Calculated properties

Task: estimate the r2SCAN+rVV10 with HSE06 band edges result for In2Se3-tet on GeS (remark: this method failed a lab check: barrier for holes).
Answer: valence-band offset (GeS minus In₂Se₃-tet) 0.017 eV

Q: What does r2SCAN+rVV10 with HSE06 band edges give for a PbI₂/WSe₂ van der Waals heterostructure (remark: this method failed a lab check: barrier for holes)?
A: The valence-band offset (WSe₂ minus PbI₂) is 1.56 eV.

Q: What does r2SCAN+rVV10 with HSE06 band edges give for a WSi₂N₄/MoTeS van der Waals heterostructure (remark: this method failed a lab check: barrier for holes)?
A: The valence-band offset (MoTeS minus WSi₂N₄) is -0.579 eV.

Q: What does r2SCAN+rVV10 with HSE06 band edges give for In2Se3-oct on HgI2 (remark: this method failed a lab check: barrier for holes)?
A: The valence-band offset (HgI₂ minus In₂Se₃-oct) is 0.401 eV.

Q: What does r2SCAN+rVV10 with HSE06 band edges give for a ScOBr/PtSe₂ van der Waals heterostructure (remark: this method failed a lab check: barrier for holes)?
A: The valence-band offset (PtSe₂ minus ScOBr) is 2.27 eV.

Task: estimate the r2SCAN+rVV10 with HSE06 band edges result for a PtSSe/Mo₀.₇₅W₀.₂₅Se₂ van der Waals heterostructure (remark: this method failed a lab check: barrier for holes).
Answer: valence-band offset (Mo₀.₇₅W₀.₂₅Se₂ minus PtSSe) 0.452 eV

Q: What does r2SCAN+rVV10 with HSE06 band edges give for a Sb₂Te₂Se/GeI₂ van der Waals heterostructure (remark: this method failed a lab check: barrier for holes)?
A: The valence-band offset (GeI₂ minus Sb₂Te₂Se) is -1.07 eV.

Task: estimate the r2SCAN+rVV10 with HSE06 band edges result for a HfS₂/Bi₂Te₂S van der Waals heterostructure (remark: this method failed a lab check: barrier for holes).
Answer: valence-band offset (Bi₂Te₂S minus HfS₂) 1.160 eV

Q: What does r2SCAN+rVV10 with HSE06 band edges give for a GeBi₂Te₄/HfS₂ van der Waals heterostructure (remark: this method failed a lab check: barrier for holes)?
A: The valence-band offset (HfS₂ minus GeBi₂Te₄) is -1.41 eV.

Task: estimate the r2SCAN+rVV10 with HSE06 band edges result for MoSi2N4 on Mo0.75W0.25Te2 (remark: this method failed a lab check: barrier for holes).
Answer: valence-band offset (Mo₀.₇₅W₀.₂₅Te₂ minus MoSi₂N₄) 1.04 eV

Q: What does r2SCAN+rVV10 with HSE06 band edges give for a MgBr₂/phosphorene van der Waals heterostructure (remark: this method failed a lab check: barrier for holes)?
A: The valence-band offset (phosphorene minus MgBr₂) is 2.68 eV.

Task: estimate the r2SCAN+rVV10 with HSE06 band edges result for PtSeS on PdSe2 (remark: this method failed a lab check: barrier for holes).
Answer: valence-band offset (PdSe₂ minus PtSeS) 0.585 eV

Task: estimate the r2SCAN+rVV10 with HSE06 band edges result for a PtSSe/WS₂ van der Waals heterostructure (remark: this method failed a lab check: barrier for holes).
Answer: valence-band offset (WS₂ minus PtSSe) 0.163 eV

Q: What does r2SCAN+rVV10 with HSE06 band edges give for YOBr on BiOI (remark: this method failed a lab check: barrier for holes)?
A: The valence-band offset (BiOI minus YOBr) is 1.17 eV.

Task: estimate the r2SCAN+rVV10 with HSE06 band edges result for MgBr2 on ZrS2 (remark: this method failed a lab check: barrier for holes).
Answer: valence-band offset (ZrS₂ minus MgBr₂) 1.04 eV

Q: What does r2SCAN+rVV10 with HSE06 band edges give for BN on Sb2Te3 (remark: this method failed a lab check: barrier for holes)?
A: The valence-band offset (Sb₂Te₃ minus BN) is 1.52 eV.

Task: estimate the r2SCAN+rVV10 with HSE06 band edges result for a WS₂/Mo₀.₅W₀.₅Se₂ van der Waals heterostructure (remark: this method failed a lab check: barrier for holes).
Answer: valence-band offset (Mo₀.₅W₀.₅Se₂ minus WS₂) 0.400 eV

Q: What does r2SCAN+rVV10 with HSE06 band edges give for a ZrS₂/PtSeTe van der Waals heterostructure (remark: unreliable, as it has next to no gap; this method failed a lab check: barrier for holes)?
A: The valence-band offset (PtSeTe minus ZrS₂) is 1.865 eV.

Q: What does r2SCAN+rVV10 with HSE06 band edges give for a GeS/WSi₂N₄ van der Waals heterostructure (remark: this method failed a lab check: barrier for holes)?
A: The valence-band offset (WSi₂N₄ minus GeS) is -0.236 eV.

Task: estimate the r2SCAN+rVV10 with HSE06 band edges result for a Mo₀.₅W₀.₅Se₂/PtSTe van der Waals heterostructure (remark: this method failed a lab check: barrier for holes).
Answer: valence-band offset (PtSTe minus Mo₀.₅W₀.₅Se₂) 0.406 eV

Task: estimate the r2SCAN+rVV10 with HSE06 band edges result for a Bi₂Te₂Se/GeH van der Waals heterostructure (remark: this method failed a lab check: barrier for holes).
Answer: valence-band offset (GeH minus Bi₂Te₂Se) 0.534 eV

Q: What does r2SCAN+rVV10 with HSE06 band edges give for a PbI₂/WSi₂N₄ van der Waals heterostructure (remark: this method failed a lab check: barrier for holes)?
A: The valence-band offset (WSi₂N₄ minus PbI₂) is 1.111 eV.

Task: estimate the r2SCAN+rVV10 with HSE06 band edges result for a PtSeS/HfSe₂ van der Waals heterostructure (remark: this method failed a lab check: barrier for holes).
Answer: valence-band offset (HfSe₂ minus PtSeS) 0.811 eV

Task: estimate the r2SCAN+rVV10 with HSE06 band edges result for a GaTe/Mo₀.₇₅W₀.₂₅Te₂ van der Waals heterostructure (remark: this method failed a lab check: barrier for holes).
Answer: valence-band offset (Mo₀.₇₅W₀.₂₅Te₂ minus GaTe) 0.654 eV

Task: estimate the r2SCAN+rVV10 with HSE06 band edges result for a MoSi₂N₄/HfNI van der Waals heterostructure (remark: this method failed a lab check: barrier for holes).
Answer: valence-band offset (HfNI minus MoSi₂N₄) 0.786 eV

Task: estimate the r2SCAN+rVV10 with HSE06 band edges result for a PtTeSe/SnS van der Waals heterostructure (remark: this method failed a lab check: barrier for holes).
Answer: valence-band offset (SnS minus PtTeSe) 0.125 eV

Task: estimate the r2SCAN+rVV10 with HSE06 band edges result for a PdS₂/PtS₂ van der Waals heterostructure (remark: this method failed a lab check: barrier for holes).
Answer: valence-band offset (PtS₂ minus PdS₂) -0.603 eV

Task: estimate the r2SCAN+rVV10 with HSE06 band edges result for a PtSe₂/GaTe van der Waals heterostructure (remark: this method failed a lab check: barrier for holes).
Answer: valence-band offset (GaTe minus PtSe₂) 0.144 eV

Q: What does r2SCAN+rVV10 with HSE06 band edges give for a WTeSe/GaS van der Waals heterostructure (remark: this method failed a lab check: barrier for holes)?
A: The valence-band offset (GaS minus WTeSe) is -1.431 eV.

Q: What does r2SCAN+rVV10 with HSE06 band edges give for HfSe2 on PtS2 (remark: this method failed a lab check: barrier for holes)?
A: The valence-band offset (PtS₂ minus HfSe₂) is -1.002 eV.

Task: estimate the r2SCAN+rVV10 with HSE06 band edges result for ZrSe2 on GaSe (remark: this method failed a lab check: barrier for holes).
Answer: valence-band offset (GaSe minus ZrSe₂) -0.397 eV